Task: estimate the EAM (force field) result for Ta2W4Ti [R-3m].
Answer: min. optical phonon freq. at Γ (imag. as negative) 112.0 cm^-1

Q: What does r²SCAN give for NaFeSb2O6 [R3] (remark: not the ground state)?
A: The volume is 13.8 Å³/atom.

Task: estimate the HSEsol result for Y2NiPdAs2 [Pmc21].
Answer: theoretical VBM–CBM gap 0.00 eV

Task: estimate the Boltzmann equation in r2SCAN result for InAl(BO3)2 [R-3] (temperature: 300).
Answer: Tr(κ_L)/3 at 300 K from DFT (r2SCAN) and the Boltzmann transport equation 18.85 W/(m·K), lowest directional κ_L at 300 K (r2SCAN) 16.7 W/(m·K), κ_L,max/κ_L,min at 300 K (r2SCAN, BTE) 1.19, average relative linewidth ⟨Γ/ω⟩ at 300 K from the r2SCAN phonon Boltzmann equation 0.82 % and r2SCAN BTE coherent share of κ_lat at 300 K 1.54 %